First-principles data

crystal, symmetry, theory, hull distance [meV per atom], E_coh per atom [eV per atom], DOS at EF [per eV per atom], bare Sommerfeld coefficient [mJ/(mol K²)], density ρ [g/cm³], formation energy per atom including spin-orbit coupling [eV per atom]
Au4Ca2Ga3Sc, P-4m2, r2SCAN, 99, 3.70, 0.51, 12.0, 8.87, -0.680